Computed values

Mn3 O12 Se4 (No. 2) | r²SCAN+U+rVV10 | volume of the unit cell 529.0 Å³ | number of formula units Z 2
O5 V2 Zr1 (No. 14) | r²SCAN+U | cell volume 690.6 Å³ | number of formula units Z 8
Cl6 Cs1 Pt1 Rb1 (No. 216) | PBE | unit cell volume (Z = 4) 1123 Å³
wurtzite SiGe (P63mc) | PBEsol | unit-cell volume (4 atoms) 84.76 Å³
As1 Ga2 P5 Sb4 (No. 156) | PBEsol | unit cell volume 319.9 Å³ | number of formula units Z 1 | volume per atom 26.66 Å³
Cd2 Mg2 Te5 Zn1 (No. 160) | r²SCAN | unit-cell volume (hexagonal axes) 999.2 Å³ | number of atoms in the cell 30
TaNbPt (Fmmm) | SevenNet-l3i5 (machine-learned potential) (remark: doubtful: it relaxed to a cell whose proportions differ from the given one's by over 8%) | unit cell volume 435.6 Å³ | number of atoms in the cell 24 | volume per atom 18.15 Å³
In4Te2SeS (P3m1) | PET-MAD-S 1.6+D3(BJ) (machine-learned potential) | volume of the conventional unit cell 251.3 Å³ | number of formula units Z 1
Au1 Pt2 Sc3 (No. 123) | HSE06 | cell volume V 110.1 Å³ | number of atoms in the cell 6 | volume per atom 18.35 Å³
Sr2SnO4 (P21/c) | PBEsol | unit cell volume 455.4 Å³ | number of formula units Z 4
CaIr (Pm-3m) | PBE | conventional cell volume 39.68 Å³ | number of atoms in the cell 2
Hf1 Sc1 Zn4 (No. 123) | r²SCAN+SOC | unit cell volume (Z = 1) 99.26 Å³ | volume per atom 16.54 Å³